First-principles data

formula  space group  method  result
InAlO3  Pm-3m  DFT-r2SCAN  unit-cell volume (5 atoms) 49.27 Å³; volume per atom 9.854 Å³
AuAlS2  P42/m  PET-MAD-S 1.6 (machine-learned potential)  volume of the unit cell 210.0 Å³; number of formula units Z 2
In3GaN4  Cm  DFT-HSE06  volume of the unit cell 229.9 Å³; number of formula units Z 2
Cd5Hg2STe6  Cm  DFT-r2SCAN  unit cell volume 945.4 Å³; number of formula units Z 2
PbSiTeO6  P312  DFT-PBEsol  unit cell volume (Z = 1) 117.7 Å³; volume per atom 13.07 Å³
pyrite-type PdSe2  -  PW91  conventional cell volume (12 atoms) 249.8 Å³
Ni6TaSb  Cmmm  DFT-HSE06  unit cell volume 194.7 Å³; number of formula units Z 2
CuGa3P2Se2  P-4m2  DFT-r2SCAN  unit cell volume (Z = 1) 168.1 Å³
InGa7Te2Se6  P3m1  PET-OMat-S+D3(BJ) (machine-learned potential)  volume of the conventional unit cell (16 atoms) 423.2 Å³
AuS  P21/c  DFT-PBEsol  unit cell volume 158.8 Å³; number of formula units Z 4
Ba2Ag2HfSe5  C2/m  r²SCAN+rVV10  cell volume 526.6 Å³; number of atoms in the cell 20; volume per atom 26.33 Å³
Pt4Cu3  R-3m  r²SCAN+rVV10  unit cell volume (hexagonal axes) 287.7 Å³; number of formula units Z 3
La3Sb3N  C2/m  r²SCAN+rVV10  unit cell volume (Z = 4) 814.5 Å³
Cu3MnSe2S2  Cmm2  DFT-HSE06  unit cell volume 350.1 Å³; number of formula units Z 2
Zn4SeTe3  Pmm2  PBEsol+D3(BJ)  unit cell volume 204.5 Å³; number of formula units Z 1; volume per atom 25.56 Å³
Zn3S2Te  I-4m2  Stillinger-Weber (force field)  unit-cell volume 273.7 Å³; number of atoms in the cell 12